First-principles data

r2SCAN meta-GGA gives BaCu2Sn2 (space group C2/m) a N(E_F) with SOC of 0.41 per eV per atom.

r2SCAN meta-GGA gives HfNbAs2Te2 (space group Imm2) a N(E_F) with SOC of 0.38 per eV per atom.